PET-OMat-S (machine-learned potential) run on tetragonal Cs2SnGeI6 (P4/m) finished: unit cell volume = 460.8 Å³, number of formula units Z = 1